Calculated properties

Formula; Symmetry; Functional; γ [mJ/(mol K²)]
LaCoSn6; P4/mmm; PBEsol+DMFT; 18.696